Simulation summary

Formula; Symmetry; Method; Result
orthorhombic CsBi2F7; Cmmm; SOGGA; "lowest optical phonon at the zone centre (negative if imaginary) -28.97 cm⁻¹; mean electronic relative permittivity 2.929; long-wavelength refractive index (mean over directions) 1.712"
rhombohedral Cd2Hg2ZnS5; R3m; hybrid DFT (HSE06); lowest optical phonon at the zone centre (negative if imaginary) 24.00 cm⁻¹
MgMoO4; C2/c; MACE-MPA-0 (machine-learned potential); lowest optical phonon at the zone centre (negative if imaginary) -157.1 cm⁻¹
tetragonal Ba2GaO3Br; P4/nmm; MACE-MPA-0 (machine-learned potential); lowest optical phonon at the zone centre (negative if imaginary) 29.03 cm⁻¹